First-principles data

When Mg8Cd8OTe3Se12 (space group C2, No. 5) is calculated with HSEsol, the mean atomic volume is 27 Å3/atom.
When Cu2ScO4 (space group C2/c, No. 15) is calculated with r2SCAN meta-GGA, the mean atomic volume is 10 Å3/atom.
When Ti2MoAu2 (space group Cmmm, No. 65) is calculated with r2SCAN meta-GGA, the mean atomic volume is 17 Å3/atom.
We ran r2SCAN meta-GGA on SmCoC2 (space group Cc, No. 9) and found that its mean atomic volume is 12 Å3/atom.
We ran WC on Ga2AsBi (space group I-42d, No. 122) (external pressure of 1.5 GPa) and found that its mean atomic volume is 26 Å3/atom.
When Sm5DyN6 (space group C2/m, No. 12) is calculated with r2SCAN meta-GGA, the mean atomic volume is 16 Å3/atom.
We ran DFT (PBEsol) on InGa3Sb2As2 (space group R3m) and found that its mean atomic volume is 27 Å3/atom.
When MoPt12Cu3 (space group P4/mmm, No. 123) is calculated with r2SCAN meta-GGA, the mean atomic volume is 15 Å3/atom.
When ordered Mg0.5Zn0.5Cl2 (space group P2/m, No. 10) is calculated with r2SCAN meta-GGA, the mean atomic volume is 23 Å3/atom.
When Cr2Pa2O11 (space group R-3m) is calculated with r2SCAN meta-GGA, the mean atomic volume is 19 Å3/atom.
When RbYSTe (space group R3m) is calculated with HISS, the mean atomic volume is 32 Å3/atom.
When BaMn2Sb2 (space group I4/mmm, No. 139) is calculated with optB88-vdW, the mean atomic volume is 27 Å3/atom.
We ran BEEF-vdW on ordered TiS0.5Se1.5 (space group Pm, No. 6) (under uniaxial strain of +1.5% in the [100] direction) and found that its mean atomic volume is 23 Å3/atom.
We ran SevenNet-l3i5 (machine-learned potential) on LaSc5O9 (space group Cm, No. 8) (under uniaxial strain of -1.6% in the [010] direction) and found that its mean atomic volume is 12 Å3/atom.